compound	symmetry	system	functional	remark	result
Mo2B/Ga2AsSb(001) stack	-	-	r²SCAN	-	interfacial energy per unit area (γ_int) 1.73 J m-2
Ti2Ta2Zn	No. 69	-	r²SCAN	-	color coordinate L* 76; a* (CIELAB colour) 1; CIELAB yellow-blue coordinate b* 0.00; chroma in the CIE L*a*b* colour space 1
YNiAl2	No. 63	-	r²SCAN	-	bulk modulus K 97 GPa
Sc5NiGa4	No. 123	-	r²SCAN	-	unscreened Drude plasma energy 3.38 eV; lowest bare plasma energy over all polarisations 2.84 eV; lowest plasmon energy 14.16 eV; opaque-surface solar absorptance α_sol 43 %; visible light transmission (VLT) through a 10 nm film 22 %; spectral width of the hyperbolic regime 0.00 eV
SnAs2	Pa-3	-	r²SCAN+rVV10	-	electric field gradient Vzz at Sn 0.09 ×10²¹ V/m²; asymmetry parameter η of the Sn EFG tensor 0.00; electric field gradient Vzz at As 9.50 ×10²¹ V/m²; asymmetry parameter η of the As EFG tensor 0.00; As quadrupolar coupling magnitude 71.5 MHz; highest nuclear quadrupole resonance frequency of arsenic 35.7 MHz
Mg8CuAg2	No. 12	-	r²SCAN	-	spectral width of the hyperbolic regime 0.00 eV; average imaginary part of the interband relative permittivity (800–2500 nm) 43
Sn4Sb2TeSe	Fmm2	-	r²SCAN+rVV10	metallic, and in good metals electrons carry most of the heat	K/μ 2.67; vl 3.30 km s⁻¹; transverse elastic wave velocity vt 1.65 km s⁻¹; Debye velocity 1.85 km s⁻¹; θD 179 K; glass limit of κ_lat 0.39 W/m-K
TlPdI2Br6	No. 1	-	r²SCAN+rVV10 shifted to the HSE06 gap	-	refractive index in the long-wavelength limit 2.90; high-frequency dielectric constant 8.40; optical constant n at 589 nm 2.76; long-wavelength Δn 1.181; optical birefringence at 589 nm 1.247; direct absorption edge (α = 1 μm⁻¹) 1.17 eV
Zr3N	R-3c	-	r²SCAN	-	4d-projected electron count per Zr site in the occupied bands 2.8; mean energy of the filled zirconium 4d states measured from the Fermi level -1.62 eV; 2p-projected electron count per N site in the occupied bands 4.1; mean energy of the filled nitrogen 2p states measured from the Fermi level -4.64 eV
(110)-oriented Pt3Ga surface	No. 140	top layer Pt2Ga2, then Pt	r²SCAN	-	E_vac − EF 4.92 eV
RhTaO4	I41md	-	r²SCAN	-	ordinary refractive index 2.726; refractive index for light polarized along the c axis 2.805
Co2AlGe2	No. 164	-	r²SCAN	-	mean atoms-in-molecules (AIM) charge on Co -0.96 e; mean atoms-in-molecules (AIM) charge on Al 1.96 e; mean atoms-in-molecules (AIM) charge on Ge -0.02 e